Calculated properties

## In2Al3N5 (C2)
PET-OMat-S (machine-learned potential) results
unit cell volume (20 atoms): 250.7 Å³

## SrPtGe3 (I4mm)
r2SCAN meta-GGA results
unit cell volume: 205.9 Å³
number of atoms in the cell: 10

## copper zinc tin selenide (I4̄2m)
DFT (PBE) results
unit cell volume: 383.0 Å³
number of atoms in the cell: 16
volume per atom: 23.94 Å³

## zinc-blende calcia
WC results
unit cell volume (Z = 4): 138.8 Å³

## LaSe₄Tl₅ (C2/m)
r2SCAN+rVV10 results
unit cell volume (Z = 2): 630.2 Å³

## Fe₇Ga (I4/mmm)
MACE-MPA-0 (machine-learned potential) results
unit cell volume (Z = 2): 193.5 Å³
volume per atom: 12.09 Å³

## FeGeK₂O₄ (Pca2₁)
r2SCAN+U results
unit cell volume: 998.4 Å³
number of formula units Z: 8
volume per atom: 15.60 Å³

## C26H10N4S4 (P-1)
r2SCAN+rVV10 results
unit cell volume: 506.8 Å³
number of atoms in the cell: 44

## Mg₂SnTe₅Zn₂ (Imm2)
DFT (PBEsol) results
unit cell volume: 659.6 Å³
number of atoms in the cell: 20

## Bi₃I₃Pt₄Tl₂ (Cm)
PET-MAD-S 1.6+D3(BJ) (machine-learned potential) results
unit cell volume: 682.3 Å³
number of formula units Z: 2

## wurtzite gallium monoarsenide
PBE+D3 results
unit cell volume (Z = 2): 95.17 Å³

## B₂Ca₃Co₇ (R3̄m)
r2SCAN meta-GGA results
unit cell volume (hexagonal axes): 488.5 Å³
number of formula units Z: 3

## B2 iron monosilicide
TPSS results
unit cell volume (Z = 1): 20.46 Å³

## iron(III) oxychloride (P2/c)
DFT-LDA results
unit cell volume (6 atoms): 89.29 Å³

## AsMn₂NaO₆ (R3)
r2SCAN meta-GGA results
unit cell volume (hexagonal axes): 313.2 Å³
number of formula units Z: 3

## L12 Ir₃Ti
WC results
unit cell volume (4 atoms): 56.67 Å³

## BiCsO₂ (C2/c)
HSE06 hybrid DFT results
unit cell volume (Z = 4): 405.0 Å³
volume per atom: 25.31 Å³

## BeTe₂Zn (I4̄2d)
r2SCAN+rVV10 results
unit cell volume: 401.1 Å³
number of atoms in the cell: 16

## CaFeMnP₂ (I4̄m2)
SevenNet-0 (machine-learned potential) results
unit cell volume: 147.2 Å³
number of atoms in the cell: 10

## Cd₂Cu₃Zn (R3̄m)
r2SCAN meta-GGA results
unit cell volume (hexagonal axes): 264.2 Å³
number of atoms in the cell: 18

## P₁₂Rh₁₉Y₅ (P6̄2m)
r2SCAN meta-GGA results
unit cell volume: 536.8 Å³
number of atoms in the cell: 36
volume per atom: 14.91 Å³

## Nb₂Ta₄V (Cmmm)
HSE06 hybrid DFT results
unit cell volume: 246.5 Å³
number of formula units Z: 2

## Mo₅O₁₈WY₆ (P2₁)
r2SCAN+U results
unit cell volume: 742.2 Å³
number of atoms in the cell: 60

## AgZn₂Zr (Fm3̄m)
DFT (PBEsol) results
unit cell volume (16 atoms): 259.5 Å³